Computed values

## KAgZnCl₄ in P2₁/m
r²SCAN+rVV10 results
field gradient Vzz (K): -1.10 ×10²¹ V/m²
field gradient's asymmetry (K): 0.12
quadrupole coupling size (K): 1.61 MHz
highest NQR line (K): 0.805 MHz
field gradient Vzz (Ag): -5.54 ×10²¹ V/m²
field gradient's asymmetry (Ag): 0.30